{"compound": "KPa2O5F", "space_group": "P4/mmm, #123", "method": "r²SCAN", "ΔHf [eV per atom]": -3.60}
{"compound": "Fe3Se4 (iron selenide)", "space_group": "C2/m, #12", "method": "r²SCAN", "C11 [GPa]": 24.5, "C12 [GPa]": 17.7, "C13 [GPa]": 21.4, "C22 [GPa]": 104, "C23 [GPa]": 33.5, "C33 [GPa]": 64.0}